Formula  Space group  Method  Remark  Result
Zr5HfC5  C2/m, monoclinic  r2SCAN  -  net magnetic moment 0.00 μB per formula unit
Cu6Co  C2/m, monoclinic  PBEsol  another spin order may be lower  net magnetic moment 1.42 μB/formula unit
HgMg4O5  P3m1, trigonal  r2SCAN  -  magnetic moment 0.00 μB per formula unit
TiMn2Pt3  Cmmm  LDA  not the ground state  net magnetic moment 6.76 μB/formula unit
SnHf22UO24N16  P1, triclinic  r²SCANh  the magnetic order is undecided  net magnetic moment 2.00 μB per formula unit
POI3  P21/m  optB86b-vdW  -  net moment 0.00 μB per formula unit
TaW2Co8Ni  Pmm2  r2SCAN  another spin order may be lower  total magnetic moment 2.90 μB/formula unit
HfPtO4  Pmn21, orthorhombic  r2SCAN  -  magnetic moment per formula unit 0.00 μB